Calculated properties

* MgNb2C (space group R3m): HISS density of states within about 0.2 eV of the Fermi level 0.277 states/eV per atom, mean Fermi velocity 3.497 10⁵ m/s
* RbBiMnTe3 (space group P21/m): HSE theoretical least direct gap 2.11 eV, theoretical band gap with spin-orbit coupling 1.29 eV
* Ti5Mn24 (space group I-43m): r²SCAN states at the Fermi level 0.68 per eV per atom
* Ta3Nb3V2Ir8Ge8 (100) (space group No. 25): r²SCAN surface energy 2.66 J/m2
* quartz (SiO2) (space group No. 154), complex formed by interstitial O and Hf substituting for Si: HSE (remark: shallow levels aren't counted) highest stable charge 2 e, lowest stable charge -2 e
* Ce (space group No. 63): r²SCAN width of hyperbolic range 0.00 eV, mean interband ε2 from 800 to 2500 nm 75
* Pd3Zn2Al2 (space group R-3m): r²SCAN theoretical band gap 0.00 eV
* Sn2Ge3Se2Te3 (space group R3m): GW (G0W0@r2SCAN) theoretical band gap 0.36 eV